DFT results

compound; symmetry; method; result
K2Zn3SiAs4; C222, No. 21; HSE06; "cell volume 477.0 Å³; number of formula units Z 2"
Ba2Y2O4IBr; P4mm; SevenNet-0 (machine-learned potential); "cell volume 478.7 Å³; number of formula units Z 2; volume per atom 23.94 Å³"